Computed values

DFT-PBEsol gives As1 Ba1 Ru1 (space group #129) (biaxially strained by -2% in the (001) plane) (remark: without LO-TO splitting) an ω_max(Γ) of 275 cm⁻¹.

SevenNet-0 (machine-learned potential) predicts that CaLuSeS (space group P4mm) (remark: without LO-TO splitting) has an ω_max(Γ) of 279 cm⁻¹.